WC predicts that rhombohedral ordered Hg0.5Cd0.5Se0.5Te0.5 (R3m) has a calculated electronic gap between occupied and empty levels of 0.000 eV.
HSE06 predicts that a neutral Cl vacancy in Tl2TiFCl4 (P4/mmm) (32-atom cell) has a calculated electronic gap between occupied and empty levels of 0.343 eV, a net μ_spin per cell of 5 μB and a maximum atom-resolved spin moment of 1.180 μB.
HSE06 predicts that tetragonal In5NAs4 (I-4) has a calculated electronic gap between occupied and empty levels of 0.148 eV.
r²SCAN gives a neutral V_{Sc} center (site 3 of 3) in monoclinic Sc2GeO5 (C2/c) (48 atoms/cell) a calculated electronic gap between occupied and empty levels of 0.653 eV.